DFT results

Formula & Symmetry & Method & Result \\
\hline
NpC & R-3m & r2SCAN & ⟨V$_{Bader}$⟩(Np) 18.1 Å^3; ⟨V$_{Bader}$⟩(C) 14.0 Å^3 \\
ordered Hf$_{0.2}$Zr$_{0.8}$ & Imma & r2SCAN & ⟨V$_{Bader}$⟩(Hf) 24.6 Å^3; ⟨V$_{Bader}$⟩(Zr) 22.6 Å^3 \\
LaRh2Sn & Pmmn & r2SCAN & ⟨V$_{Bader}$⟩(La) 21.9 Å^3; ⟨V$_{Bader}$⟩(Rh) 21.5 Å^3; ⟨V$_{Bader}$⟩(Sn) 21.8 Å^3 \\
BiSe$_{2}$ & C2/m & r2SCAN+rVV10 & ⟨V$_{Bader}$⟩(Bi) 24.4 Å^3; ⟨V$_{Bader}$⟩(Se) 29.7 Å^3 \\
MgCu$_{5}$Zn$_{7}$ & Imm2 & r2SCAN & ⟨V$_{Bader}$⟩(Mg) 6.5 Å^3; ⟨V$_{Bader}$⟩(Cu) 13.6 Å^3; ⟨V$_{Bader}$⟩(Zn) 14.7 Å^3 \\
K$_{2}$TlGeBr$_{5}$ & Cmc2$_{1}$ & r2SCAN+rVV10 & ⟨V$_{Bader}$⟩(K) 22.5 Å^3; ⟨V$_{Bader}$⟩(Tl) 33.4 Å^3; ⟨V$_{Bader}$⟩(Ge) 18.6 Å^3; ⟨V$_{Bader}$⟩(Br) 38.7 Å^3 \\
Mg$_{4}$PdGa$_{3}$ & P4/mmm & r2SCAN & ⟨V$_{Bader}$⟩(Mg) 6.1 Å^3; ⟨V$_{Bader}$⟩(Pd) 30.4 Å^3; ⟨V$_{Bader}$⟩(Ga) 28.7 Å^3 \\
AgBiVO5 & C2/c & r2SCAN & ⟨V$_{Bader}$⟩(Ag) 20.4 Å^3; ⟨V$_{Bader}$⟩(Bi) 14.9 Å^3; ⟨V$_{Bader}$⟩(V) 7.6 Å^3; ⟨V$_{Bader}$⟩(O) 15.5 Å^3 \\
Ti$_{2}$Ir$_{5}$Ge & Pbam & r2SCAN & ⟨V$_{Bader}$⟩(Ti) 8.4 Å^3; ⟨V$_{Bader}$⟩(Ir) 17.2 Å^3; ⟨V$_{Bader}$⟩(Ge) 11.9 Å^3 \\
Sc$_{3}$Zr$_{4}$Ti & Pmm2 & r2SCAN & ⟨V$_{Bader}$⟩(Sc) 15.2 Å^3; ⟨V$_{Bader}$⟩(Zr) 27.9 Å^3; ⟨V$_{Bader}$⟩(Ti) 24.9 Å^3 \\
Pd$_{7}$Se$_{4}$ & P2$_{1}$2$_{1}$2 & r2SCAN & ⟨V$_{Bader}$⟩(Pd) 16.8 Å^3; ⟨V$_{Bader}$⟩(Se) 19.0 Å^3 \\
rhombohedral B$_{4}$C & - & r2SCAN & ⟨V$_{Bader}$⟩(B) 6.8 Å^3; ⟨V$_{Bader}$⟩(C) 9.9 Å^3 \\